Simulation summary

Within OFR2, ZrRhGa (P63/mmc) is found to have a volume of the conventional unit cell (6 atoms) of 96.67 Å³.